Simulation summary

PET-OMat, harmonic, on a structure that the potential relaxed and DFT didn't gives ZrNb2O5 (R-3) a ratio of the lowest phonon gap's upper edge to its lower (1 if there is no gap) by a learned potential of 1.01, a zero-point energy by a learned potential of 64.2 meV per atom and a vibrational entropy at 298 K by a learned potential of 150.4 J/(mol K).

PET-MAD, harmonic, on a structure that the potential relaxed and DFT didn't gives PdAs2S4 (P21/c) a ratio of the lowest phonon gap's upper edge to its lower (1 if there is no gap) by a learned potential of 1.41, a zero-point energy by a learned potential of 39.1 meV per atom and a vibrational entropy at 298 K by a learned potential of 216.3 J/(mol K).

a learned potential, harmonic, on a structure that the potential relaxed and DFT didn't gives Ag2SnSeS2 (Cmc21) (element: Ag) a ratio of the lowest phonon gap's upper edge to its lower (1 if there is no gap) by a learned potential of 1.35, a zero-point energy by a learned potential of 29.0 meV per atom, a vibrational entropy at 298 K by a learned potential of 249.0 J/(mol K) and a mean frequency of Ag's vibrations by a learned potential of 69 cm⁻¹.

PET-MAD, harmonic, on a structure that the potential relaxed and DFT didn't gives BiMg2Se3F (P21/c) a ratio of the lowest phonon gap's upper edge to its lower (1 if there is no gap) by a learned potential of 1, a zero-point energy by a learned potential of 30.1 meV per atom and a vibrational entropy at 298 K by a learned potential of 252.7 J/(mol K).

PET-MAD, harmonic, on a structure that the potential relaxed and DFT didn't predicts that Sr3BiO5 (Pm) has a ratio of the lowest phonon gap's upper edge to its lower (1 if there is no gap) by a learned potential of 1.04, a zero-point energy by a learned potential of 47.1 meV per atom and a vibrational entropy at 298 K by a learned potential of 243.0 J/(mol K).

a learned potential, harmonic, on a structure that the potential relaxed and DFT didn't gives Al8Hf3N12 (P31m) a ratio of the lowest phonon gap's upper edge to its lower (1 if there is no gap) by a learned potential of 1, a zero-point energy by a learned potential of 87.4 meV per atom and a vibrational entropy at 298 K by a learned potential of 313 J/(mol K).

PET-MAD, harmonic, on a structure that the potential relaxed and DFT didn't predicts that Zn3BN3 (P63/m) has a ratio of the lowest phonon gap's upper edge to its lower (1 if there is no gap) by a learned potential of 1.49, a zero-point energy by a learned potential of 83.3 meV per atom and a vibrational entropy at 298 K by a learned potential of 131.6 J/(mol K).

a learned potential, harmonic, on a structure that the potential relaxed and DFT didn't gives ordered Hf0.25Ti0.75 (P6/mmm) a ratio of the lowest phonon gap's upper edge to its lower (1 if there is no gap) by a learned potential of 1, a zero-point energy by a learned potential of 32.4 meV per atom and a vibrational entropy at 298 K by a learned potential of 32.1 J/(mol K).

a learned potential, harmonic, on a structure that the potential relaxed and DFT didn't predicts that HfTa2ReOsB2 (Amm2) has a ratio of the lowest phonon gap's upper edge to its lower (1 if there is no gap) by a learned potential of 2.19, a zero-point energy by a learned potential of 52.0 meV per atom and a vibrational entropy at 298 K by a learned potential of 179.2 J/(mol K).

a learned potential, harmonic, on a structure that the potential relaxed and DFT didn't gives ZnF2 (Pa-3) a ratio of the lowest phonon gap's upper edge to its lower (1 if there is no gap) by a learned potential of 1.07, a zero-point energy by a learned potential of 50.3 meV per atom and a vibrational entropy at 298 K by a learned potential of 69.3 J/(mol K). Measurements on ZnF2 (P42/mnm) find a standard entropy of 73.68 J/(mol K) (298 K).

PET-MAD, harmonic, on a structure that the potential relaxed and DFT didn't predicts that ZnAl2SnO6 (Cm) has a ratio of the lowest phonon gap's upper edge to its lower (1 if there is no gap) by a learned potential of 1, a zero-point energy by a learned potential of 77.6 meV per atom and a vibrational entropy at 298 K by a learned potential of 151 J/(mol K).

a learned potential, harmonic, on a structure that the potential relaxed and DFT didn't predicts that β-AgVO3 (Cm) has a ratio of the lowest phonon gap's upper edge to its lower (1 if there is no gap) by a learned potential of 1, a zero-point energy by a learned potential of 64.2 meV per atom and a vibrational entropy at 298 K by a learned potential of 120.5 J/(mol K).

PET-OMat, harmonic, on a structure that the potential relaxed and DFT didn't gives Bi2CoSnO6 (C2/c) a ratio of the lowest phonon gap's upper edge to its lower (1 if there is no gap) by a learned potential of 1, a zero-point energy by a learned potential of 51.6 meV per atom and a vibrational entropy at 298 K by a learned potential of 259 J/(mol K).

a learned potential, harmonic, on a structure that the potential relaxed and DFT didn't gives Sc2GeS5 (C2/m) a ratio of the lowest phonon gap's upper edge to its lower (1 if there is no gap) by a learned potential of 1, a zero-point energy by a learned potential of 44.4 meV per atom and a vibrational entropy at 298 K by a learned potential of 211.2 J/(mol K).

PET-MAD, harmonic, on a structure that the potential relaxed and DFT didn't gives CaAg2HfO4 (Pbcn) a ratio of the lowest phonon gap's upper edge to its lower (1 if there is no gap) by a learned potential of 1.03, a zero-point energy by a learned potential of 54.8 meV per atom and a vibrational entropy at 298 K by a learned potential of 208.0 J/(mol K).

PET-MAD, harmonic, on a structure that the potential relaxed and DFT didn't predicts that Pt3S2 (Pmmm) has a ratio of the lowest phonon gap's upper edge to its lower (1 if there is no gap) by a learned potential of 1.49, a zero-point energy by a learned potential of 40.5 meV per atom and a vibrational entropy at 298 K by a learned potential of 155.5 J/(mol K).

PET-OMat, harmonic, on a structure that the potential relaxed and DFT didn't gives TiCoNi2Sb4 (P-3m1) a ratio of the lowest phonon gap's upper edge to its lower (1 if there is no gap) by a learned potential of 1.05, a zero-point energy by a learned potential of 28.8 meV per atom and a vibrational entropy at 298 K by a learned potential of 279.2 J/(mol K).

PET-MAD, harmonic, on a structure that the potential relaxed and DFT didn't predicts that YCu3O3 (P2/c) has a ratio of the lowest phonon gap's upper edge to its lower (1 if there is no gap) by a learned potential of 1, a zero-point energy by a learned potential of 53.2 meV per atom and a vibrational entropy at 298 K by a learned potential of 186.2 J/(mol K).

PET-OMat, harmonic, on a structure that the potential relaxed and DFT didn't gives LaMnNi2 (R-3m) a ratio of the lowest phonon gap's upper edge to its lower (1 if there is no gap) by a learned potential of 1.15, a zero-point energy by a learned potential of 27.5 meV per atom and a vibrational entropy at 298 K by a learned potential of 147.2 J/(mol K).

PET-OMat, harmonic, on a structure that the potential relaxed and DFT didn't predicts that Sc2Mg3Co3 (R-3m) has a ratio of the lowest phonon gap's upper edge to its lower (1 if there is no gap) by a learned potential of 1, a zero-point energy by a learned potential of 33.9 meV per atom and a vibrational entropy at 298 K by a learned potential of 245.6 J/(mol K).

PET-MAD, harmonic, on a structure that the potential relaxed and DFT didn't predicts that CuSc2Te2F4 (C2/m) has a ratio of the lowest phonon gap's upper edge to its lower (1 if there is no gap) by a learned potential of 1.05, a zero-point energy by a learned potential of 39.2 meV per atom and a vibrational entropy at 298 K by a learned potential of 288.9 J/(mol K).

PET-MAD, harmonic, on a structure that the potential relaxed and DFT didn't gives Ti3AlP4 (P3m1) a ratio of the lowest phonon gap's upper edge to its lower (1 if there is no gap) by a learned potential of 1, a zero-point energy by a learned potential of 51.8 meV per atom and a vibrational entropy at 298 K by a learned potential of 176.8 J/(mol K).

a learned potential, harmonic, on a structure that the potential relaxed and DFT didn't predicts that NaPd3Hg4Tl (P6/mmm) (element: Na) has a ratio of the lowest phonon gap's upper edge to its lower (1 if there is no gap) by a learned potential of 1, a zero-point energy by a learned potential of 17.8 meV per atom, a vibrational entropy at 298 K by a learned potential of 439.2 J/(mol K), a mean frequency of Na's vibrations by a learned potential of 89 cm⁻¹ and a root-mean-square displacement of Na along one axis at 298 K by a learned potential of 0.228 Å.

a learned potential, harmonic, on a structure that the potential relaxed and DFT didn't gives SrMg2O3 (Immm) a ratio of the lowest phonon gap's upper edge to its lower (1 if there is no gap) by a learned potential of 1, a zero-point energy by a learned potential of 65.4 meV per atom and a vibrational entropy at 298 K by a learned potential of 108.6 J/(mol K).